1. Na3OI (Pnma): r2SCAN energy of formation -1.34 eV/atom
2. Ba2AgAs (Fm-3m): r²SCAN+rVV10 energy of formation -0.87 eV/atom
3. Be5O2N2 (P6_3/mmc): r2SCAN energy of formation -1.95 eV/atom
4. SrBi2ZrO6 (R-3): SCAN+rVV10 energy of formation -2.36 eV/atom
5. TaNb14Ru (P4/mmm): r2SCAN energy of formation -0.07 eV/atom
6. SrBiO2Cl (Cmcm): r2SCAN energy of formation -2.23 eV/atom
7. ZrCrMn (Pm): r2SCAN energy of formation -0.03 eV/atom
8. Sr4V2O4(Se2O5)(SeO3)4 (Fdd2): revTPSS energy of formation -1.77 eV/atom
9. Li2CdCl2Br2 (Cmmm): HSE06 energy of formation -1.52 eV/atom
10. ScPt2Ga7 (I4/mmm): SevenNet-0 (machine-learned potential) energy of formation -0.56 eV/atom
11. Zr2AuAg (P4mm): optB88-vdW (remark: doubtful: it includes the strain energy of another functional's geometry) energy of formation -0.36 eV/atom
12. KBaPaO4 (I4mm): r2SCAN energy of formation -3.24 eV/atom
13. ThPt3 (P63/mmc): r2SCAN energy of formation -1.14 eV/atom
14. Mn3Al2Si4 (Cmcm): r2SCAN energy of formation -0.26 eV/atom
15. Au8Sn (Immm): r2SCAN energy of formation 0.01 eV/atom
16. Rb3CeY3Se8 (R-3m): r²SCAN+rVV10 energy of formation -1.99 eV/atom
17. La4In3GaO12 (P-1): SevenNet-l3i5 (machine-learned potential) energy of formation -2.55 eV/atom
18. Cs2Sn3Cl8 (C2/m): r²SCAN+rVV10 energy of formation -1.53 eV/atom
19. HfTiNiW3 (R3m): PBEsol energy of formation -0.04 eV/atom
20. Ta2CN (P63/mmc): r2SCAN energy of formation -0.91 eV/atom
21. Ti2GeO2 (Pmmn): PBEsol energy of formation -2.17 eV/atom
22. covellite CuS (P63/mmc): r²SCAN+D4 energy of formation -0.28 eV/atom; vs experiment: formation enthalpy -0.275 eV/atom (covellite, 298.15 K)
23. In2ZnSiTe4 (I-42m): BEEF-vdW energy of formation -0.24 eV/atom
24. Ba3Bi2TeO9 (P-3c1): r2SCAN energy of formation -2.11 eV/atom